DFT results

Mn₂Te₃ (P2₁/m); hybrid DFT (HSE06); theoretical electronic band gap 0.0 eV
Ni4Zn (R-3m); DFT (r2SCAN); real dielectric function ε_1(633 nm) -12; ε_2 at 633 nm 21
(110) Ca₂PdAu surface (Fm-3m), slab: large; RPBE (remark: relaxed again to a volume 8% larger than its try's); H adsorption energy (RPBE) -0.24 eV; adsorption energy of CO calculated with the RPBE functional -0.70 eV; RPBE adsorption energy of H relative to that of CO 0.46 eV
Na2Li2NiF6 (P-31m); r2SCAN+U; d_NN(Li–F) 2.01 Å; d_NN(Ni–F) 2.03 Å; d_NN(Na–F) 2.28 Å
Ra₂FePuO₆ (Fm-3m); hybrid DFT (HSE06); theoretical electronic band gap 2.7 eV
ML PdSe₂/NbS₂; r2SCAN+rVV10; work of adhesion W_adh for rigid separation 0.332 J/m^2; interlayer spacing at the contact 2.972 Å; WF of the contact 6.286 eV; E_vac(with sheet) − E_vac(without sheet) -0.746 eV
tetragonal NbAs(001) with a cubic LaZn(100) overlayer, fit 2; r2SCAN+rVV10; shortest film–substrate distance 2.54 Å
Ca₃ZnON₂ (P4/mmm); r2SCAN with spin–orbit coupling (remark: The undoped crystal's own electrons and holes change the coefficient by 10 μV/K or more up to 10¹⁹ per cm³ at 900 K, and the second set's often at heavier doping and lower temperature too. Those values hang on the gap, and on giving electrons and holes the same relaxation time. r2SCAN usually makes a gap too narrow. HSE06 gives these bands a gap of 1.47 eV); S (undoped, τ ∝ 1/DOS, 600 K) 160 μV/K; S (undoped, τ ∝ 1/DOS, 900 K) 81 μV/K
NpFe2 (Fd-3m); MS-B86bl (remark: doubtful); net spin moment 0.0 μB/atom; vs experimental value: saturation moment per atom 0.867 μB (cubic Laves phase (MgCu2 type), magnetization)
YCoNiB₂ (I-4m2); DFT (PBEsol); lowest q = 0 optical phonon frequency ν_opt (minus sign if imaginary) 173.4 cm⁻¹; ρ_ph(300 K) in the ab plane 24.19 micro-ohm cm; c-axis electron-phonon resistivity at 300 K 13.55 micro-ohm cm; electron-phonon coupling parameter 0.433; 300 K electron mean free path 6.459 nm
Cd₂SnGe₂Te₃Se₂ (P3m1); r2SCANh; formation energy -0.3 eV/atom
NaC₃O₃N₃H₃Cl (P6₃/mmc); DFT (r2SCAN); B/G 3.04; compressional wave velocity 4.98 km/s; shear sound velocity 2.38 km/s; v_m 2.68 km/s; θ_D 352 K; κ_L,min 1.1 W/m·K
NiPt (P-6m2); DFT (r2SCAN); CIE L* 87; CIE 1976 a* coordinate 1; CIELAB b* (+ yellow, − blue) 5; C* value in CIELAB color space 5
CsRbPtH4 (I-4m2), -1% uniaxial strain along [100]; hybrid DFT (HSE06); atomic volume 23 A^3/atom
AcHgO₆I (P312), +1.5% isotropic strain within the (0001) plane; r2SCAN+D3(BJ); atomic volume 16 A^3/atom
CaRhIn₂ (Cmcm); DFT (r2SCAN); indium electric field gradient (V_zz) 8.33 ×10²¹ V/m²; EFG asymmetry parameter η at the In site 0.33; modulus of the indium nuclear quadrupole coupling e²Qq/h 155 MHz; highest pure quadrupole resonance frequency of indium 25.7 MHz
SrAu₃Zn₂ (P6/mmm); DFT (r2SCAN); d_NN(Au–Zn) 2.64 Å; d_NN(Sr–Zn) 3.39 Å
La2Zn17 (R-3m); DFT (r2SCAN); lanthanum electric field gradient (V_zz) -1.94 ×10²¹ V/m²; EFG asymmetry parameter η at the La site 0.00; modulus of the lanthanum nuclear quadrupole coupling e²Qq/h 9.68 MHz; highest pure quadrupole resonance frequency of lanthanum 2.07 MHz
Cr₂Pd₅Pt₅ (C2/m); DFT (r2SCAN); DOS at E_F 1.23 per eV per atom
CaCu₂ (Imma); DFT (r2SCAN); calcium electric field gradient (V_zz) 0.39 ×10²¹ V/m²; EFG asymmetry parameter η at the Ca site 0.39; modulus of the calcium nuclear quadrupole coupling e²Qq/h 0.386 MHz; highest pure quadrupole resonance frequency of calcium 0.081 MHz; copper electric field gradient (V_zz) 2.51 ×10²¹ V/m²; EFG asymmetry parameter η at the Cu site 0.43
Ta3NbS8 (R-3m); r2SCAN+rVV10; unscreened Drude plasma frequency ħω_p 4.35 eV; lowest principal unscreened plasma frequency 1.31 eV; energy of the lowest plasmon mode 21.48 eV; plasmonic figure of merit −ε′/ε″ at 633 nm 0.21; solar absorptance of an opaque sample 56 %
amorphous As13Si9S55.4Te22.6; hybrid DFT (HSE06) (remark: a learned potential made the glass); theoretical bandgap without tail states 2.117 eV
Ag₂Zn₄Al₅ (Pbam); DFT (r2SCAN); ρλ along the worst axis 18.3 ×10⁻¹⁶ Ω m²
HfTa₂W₃ (Amm2), same cell size and shape as TiTa₂W₃; hybrid DFT (HSE06); theoretical electronic band gap 0.0 eV
hexagonal PdTe(10-10) on top of cubic AlAs(110); r2SCAN+rVV10 with HSE06 band edges (remark: this method failed a lab check: a barrier's change between two metals on one substrate); Schottky barrier height for electrons 1.15 eV; Schottky barrier height for holes 0.826 eV
BeCN₂ (Cm); r2SCAN+rVV10; band gap pressure coefficient -34.3 meV/GPa; theoretical hydrostatic deformation potential of the gap (dE_g/dlnV) 1.15 eV; theoretical a_V (lowest direct gap) 0.50 eV; bulk modulus −V(∂P/∂V) 33.5 GPa
(001) NaBr·2H₂O surface (P2₁/c), outermost layer H, subsurface H, O, H (out of BrHO), H, BrO (out of BrHO) and Na; r2SCAN+rVV10; γ_surf 0.4 J/m^2
Y₂Au₄Zn (C2/m); DFT (r2SCAN); ρλ along the worst axis 29.6 ×10⁻¹⁶ Ω m²
Ca₅Ag₄Al (P4/mmm); DFT (r2SCAN); average partial charge on calcium by Bader partitioning 1.32 e; average partial charge on silver by Bader partitioning -1.32 e; average partial charge on aluminum by Bader partitioning -1.36 e
Si₂(CN₂)N₂ (Aea2); DD-r2SCANH; theoretical electronic band gap 7.2 eV
AgOs(PO₄)₂ (C2/m); DFT (r2SCAN); largest spin magnetic moment in an atom-centered sphere 1.26 Bohr magnetons
AlB₃N₃P (R3m); PET-OMat-S (machine-learned potential); lowest q = 0 optical phonon frequency ν_opt (minus sign if imaginary) 148.1 cm⁻¹